DFT results

Within r2SCAN+rVV10, MnSn5Se6 (001) (C2/m) (a half layer of Sn termination above Se) is found to have a theoretical surface band gap of 0.28 eV.
CsLiCdP2O7 (210) (Pmc2_1) (a half layer of O termination above a half layer of Cs2Li4O4, a half layer of O and O) was studied in r²SCAN, where its theoretical surface band gap equals 2.77 eV.
La2MgRuO6 (10-14) (R-3) (2 O termination above La2MgRuO2) was studied in r²SCAN, where its theoretical surface band gap equals 0.43 eV.
MnInF3 (001) (P-1) (In termination above F) was studied in r2SCAN+U+rVV10, where its theoretical surface band gap equals 1.54 eV.
Within r²SCAN, orthorhombic SrCuO2 (010) (O termination above Sr) is found to have a theoretical surface band gap of 1.12 eV.
Within r²SCAN, 2H-CuAlO2 (10-10) (P6_3/mmc) (CuO2 termination above 2 Al) is found to have a theoretical surface band gap of 1.82 eV.
Within r2SCAN+U, In2TiO3 (101) (Pnma) (In termination above In and O) is found to have a theoretical surface band gap of 1.30 eV.
SrBiSe2F (111) (P4/nmm) (a half layer of F termination above Se) was studied in r2SCAN+rVV10, where its theoretical surface band gap equals 0.84 eV.
Within r²SCAN, Ba3ZnNb2O9 (0001) (P-3m1) (a half layer of Zn termination above BaO3) is found to have a theoretical surface band gap of 3.21 eV.
Within r²SCAN, the (10-11) surface of CsSb(PO4)2 (P-3) (ending in half a plane of Cs over O) is found to have a theoretical surface band gap of 3.38 eV.
Within r²SCAN, IrSbS (100) (Pca2_1) (SbS termination above Ir) is found to have a theoretical surface band gap of 0.40 eV.
Within r²SCAN, LaCu2O4 (001) (I4_1/a) (a half layer of Cu termination above 2 O) is found to have a theoretical surface band gap of 0.40 eV.
barytocalcite Ba0.5Ca0.5CO3 (100) (O termination above 2 O) was studied in r²SCAN, where its theoretical surface band gap equals 5.14 eV.
Within r²SCAN, the (11-20) facet of moissanite-6H (SiC) (SiC termination above SiC) is found to have a theoretical surface band gap of 1.11 eV.
Within r²SCAN, FeN (110) (F-43m) (FeN termination above FeN) is found to have a theoretical surface band gap of 0.13 eV.
The (100) surface of orthorhombic MgGeN2 (Pna21) (ending in N over MgGeN) was studied in r²SCAN, where its theoretical surface band gap equals 1.82 eV.
Within r²SCAN, the (010) facet of mullite-type Al5O6(BO3) (Al termination above a half layer of O, B, a half layer of O and 2 Al) is found to have a theoretical surface band gap of 4.85 eV.
Within r²SCAN, the (102) surface of EuCuTeF (P4/nmm) (ending in CuF over Te) is found to have a theoretical surface band gap of 0.70 eV.
Within r²SCAN, scheelite-type KTcO4 (001) (I4_1/a) (2 O termination above KTc) is found to have a theoretical surface band gap of 3.73 eV.
Cu2GeTeS2 (010) (Imm2) (Cu termination above S) was studied in r²SCAN, where its theoretical surface band gap equals 0.34 eV.
CaCd2P2 (10-11) (P-3m1) (Cd termination above P) was studied in r²SCAN, where its theoretical surface band gap equals 1.34 eV.
Within r2SCAN+rVV10, NaNdSe2 (0001) (R-3m) (a half layer of Na termination above Se) (remark: 4f levels left out) is found to have a theoretical surface band gap of 2.08 eV.
The (001) surface of KNaMoO2F4 (P4/nmm) (ending in O over Na) was studied in r²SCAN, where its theoretical surface band gap equals 1.62 eV.